Calculated properties

Within PET-OMat-S (machine-learned potential), Sc3InS6 (R3) is found to have a bulk modulus B_0 of 78 GPa.
C14H20Cl4N2O4U (P-1) was studied in r2SCAN+rVV10, where its bulk modulus B_0 equals 15 GPa.